First-principles data

According to r2SCAN+rVV10, CrO3 (space group C2/c) has a G-modulus of 9.0 GPa, a Young's modulus of 23.6 GPa, a Poisson's ratio (μ) of 0.31, a mass per unit volume of 2.92 g/cc, a bulk modulus of 14.9 GPa and a Ranganathan–Ostoja-Starzewski anisotropy index of 13. Experiment gives CrO3 (orthorhombic, Ama2) a density of 2.81 g/cm³.
According to r2SCAN meta-GGA, SrMnS₂ (space group P2₁/c) has a G-modulus of 15.3 GPa, a Young's modulus of 41.9 GPa, a Poisson's ratio (μ) of 0.37, a mass per unit volume of 3.68 g/cc, a bulk modulus of 51.1 GPa and a Ranganathan–Ostoja-Starzewski anisotropy index of 18.
At the r2SCAN meta-GGA level, ScRuPtSn (space group I4̄m2) shows a G-modulus of 85.0 GPa, a Young's modulus of 220 GPa, a Poisson's ratio (μ) of 0.29, a mass per unit volume of 11.4 g/cc, a bulk modulus of 177 GPa and a Ranganathan–Ostoja-Starzewski anisotropy index of 0.27.
At the r2SCAN meta-GGA level, ZrAs2 (space group Pnma) shows a G-modulus of 76.1 GPa, a Young's modulus of 188 GPa, a Poisson's ratio (μ) of 0.23, a mass per unit volume of 6.95 g/cc, a bulk modulus of 117 GPa and a Ranganathan–Ostoja-Starzewski anisotropy index of 0.15.
At the r2SCAN+U level, Nd₄Ni₃O₈ (space group I4/mmm) shows a G-modulus of 57.7 GPa, a Young's modulus of 154 GPa, a Poisson's ratio (μ) of 0.33, a mass per unit volume of 7.38 g/cc, a bulk modulus of 149 GPa and a Ranganathan–Ostoja-Starzewski anisotropy index of 3.1.
According to r2SCAN meta-GGA, CaScCu₂ (space group P4/mmm) has a G-modulus of 27.1 GPa, a Young's modulus of 70.4 GPa, a Poisson's ratio (μ) of 0.30, a mass per unit volume of 4.54 g/cc, a bulk modulus of 58.9 GPa and a Ranganathan–Ostoja-Starzewski anisotropy index of 0.17.
According to r2SCAN meta-GGA, La₄YSc (space group Cmmm) has a G-modulus of 18.9 GPa, a Young's modulus of 46.3 GPa, a Poisson's ratio (μ) of 0.23, a mass per unit volume of 5.43 g/cc, a bulk modulus of 28.2 GPa and a Ranganathan–Ostoja-Starzewski anisotropy index of 1.4.
At the r2SCAN meta-GGA level, MgZrPd₂Bi₂ (space group I4̄2d) shows a G-modulus of 38.0 GPa, a Young's modulus of 101 GPa, a Poisson's ratio (μ) of 0.32, a mass per unit volume of 9.13 g/cc, a bulk modulus of 94.2 GPa and a Ranganathan–Ostoja-Starzewski anisotropy index of 0.11.
At the r2SCAN meta-GGA level, BiZnO₂F (space group P4mm) shows a G-modulus of 30.6 GPa, a Young's modulus of 80.1 GPa, a Poisson's ratio (μ) of 0.31, a mass per unit volume of 7.47 g/cc, a bulk modulus of 59.6 GPa and a Ranganathan–Ostoja-Starzewski anisotropy index of 2.9.
At the r2SCAN+rVV10 level, CaY₇Si₈Te₂₄ (space group R3) shows a G-modulus of 11 GPa and a Young's modulus of 29 GPa.
At the r2SCAN meta-GGA level, CaAlH5 (space group P21/c) shows a G-modulus of 28.6 GPa, a Young's modulus of 71.3 GPa, a Poisson's ratio (μ) of 0.25, a mass per unit volume of 1.73 g/cc, a bulk modulus of 46.1 GPa and a Ranganathan–Ostoja-Starzewski anisotropy index of 1.2.
At the r2SCAN meta-GGA level, GdP₅ (space group P2₁/m) shows a G-modulus of 43.1 GPa, a Young's modulus of 106 GPa, a Poisson's ratio (μ) of 0.24, a mass per unit volume of 4.17 g/cc, a bulk modulus of 63.7 GPa and a Ranganathan–Ostoja-Starzewski anisotropy index of 0.54.
At the r2SCAN meta-GGA level, LiPd₂Be₁₅ (space group P6̄m2) shows a G-modulus of 123 GPa and a Young's modulus of 279 GPa.
At the r2SCAN meta-GGA level, PrRh3B (space group Pm-3m) shows a G-modulus of 81.3 GPa, a Young's modulus of 212 GPa, a Poisson's ratio (μ) of 0.31, a mass per unit volume of 9.98 g/cc, a bulk modulus of 182 GPa and a Ranganathan–Ostoja-Starzewski anisotropy index of 0.21.
At the r2SCAN meta-GGA level, Ag₂BeSnS₄ (space group I4̄2m) shows a G-modulus of 22 GPa and a Young's modulus of 60 GPa.
At the r2SCAN+U level, cerium(III) carbonate fluoride (Ce(CO₃)F) (space group P6̄2c) shows a G-modulus of 47.8 GPa, a Young's modulus of 125 GPa, a Poisson's ratio (μ) of 0.31, a mass per unit volume of 5.09 g/cc, a bulk modulus of 110 GPa and a Ranganathan–Ostoja-Starzewski anisotropy index of 0.70. Measurements on it find a density of 4.99 g/cm³ (bastnaesite, natural mineral, Ce partly replaced by other rare earths).
According to r2SCAN meta-GGA, potassium hexaboride (KB₆) (space group Pm3̄m) has a G-modulus of 113 GPa and a Young's modulus of 266 GPa.
According to r2SCAN+U, Sr4MoO6 (space group C2/c) has a G-modulus of 49.0 GPa, a Young's modulus of 127 GPa, a Poisson's ratio (μ) of 0.29, a mass per unit volume of 5.39 g/cc, a bulk modulus of 101 GPa and a Ranganathan–Ostoja-Starzewski anisotropy index of 0.58.
At the r2SCAN meta-GGA level, ZrTiN₂ (space group P4/mmm) shows a G-modulus of 172 GPa and a Young's modulus of 427 GPa.
At the r2SCAN+rVV10 level, irarsite (IrAsS) (space group P2₁3) shows a G-modulus of 125 GPa and a Young's modulus of 307 GPa.
At the r2SCAN meta-GGA level, Be₂(BO₃)F (space group R3̄c) shows a G-modulus of 57 GPa and a Young's modulus of 149 GPa.
At the r2SCAN meta-GGA level, Ca₃Au₂As (space group P3̄m1) shows a G-modulus of 23.4 GPa, a Young's modulus of 60.8 GPa, a Poisson's ratio (μ) of 0.30, a mass per unit volume of 6.90 g/cc, a bulk modulus of 50.0 GPa and a Ranganathan–Ostoja-Starzewski anisotropy index of 0.15.
According to r2SCAN meta-GGA, Ba3Y2Cu2PtO10 (space group C2/m) has a G-modulus of 55.3 GPa, a Young's modulus of 143 GPa, a Poisson's ratio (μ) of 0.30, a mass per unit volume of 6.88 g/cc, a bulk modulus of 114 GPa and a Ranganathan–Ostoja-Starzewski anisotropy index of 0.39.
According to r2SCAN meta-GGA, GaAl₃N₄ (space group Cm) has a G-modulus of 127 GPa, a Young's modulus of 317 GPa, a Poisson's ratio (μ) of 0.25, a mass per unit volume of 4.03 g/cc, a bulk modulus of 207 GPa and a Ranganathan–Ostoja-Starzewski anisotropy index of 0.06.